DFT results

With DFT-PBEsol, we obtain for Ca2LaAg2Al7 (R-3m) a DOS near EF (about ±0.4 eV) of 0.411 states/eV per atom and a ΔE_mix vs. R-3m Ca3Ag2Al7 and R-3m La3Ag2Al7 of 0.636 meV per atom. With DFT (LDA), we obtain for BiHfCaSrO6 (Cm, monoclinic) (remark: doubtful: the average over energy may be far from the value at the Fermi level itself, and can even change the other way) a DOS near EF (about ±0.4 eV) of 0.215 states/eV per atom.